a learned potential gives amorphous Al0.55Y0.4Si0.05Ox a mass density of 3.931 g/cc, an atomic number density of 78.449 atoms/nm³ and an average cation coordination number of 5.230.
r²SCAN gives MoRu5Ga4 [P4/mmm] a shear modulus of 95.5 GPa, a Young's modulus E of 253 GPa, a ν of 0.32, a ρ of 10.7 g/cc, a B of 237 GPa and an elastic anisotropy (universal index) of 0.67.
r²SCAN predicts that La2O2(SO4) [C2/c] has a shear modulus of 41.4 GPa, a Young's modulus E of 110 GPa, a ν of 0.33, a ρ of 5.44 g/cc, a B of 111 GPa and an elastic anisotropy (universal index) of 0.45. When it is measured, the density is 5.56 g/cm³ (directly measured, not X-ray density).
HSE predicts that N vacancy in Y(CN2)F [P21/m] (site 2e at 0.56 0.25 0.78) (remark: further charges may be stable) has a transition level ε(1+/0) measured from the VBM of 3.94 eV, a transition level ε(1+/0) measured down from the CBM of 0.62 eV, a transition level ε(0/1-) measured from the VBM of 4.31 eV and a transition level ε(0/1-) measured down from the CBM of 0.24 eV.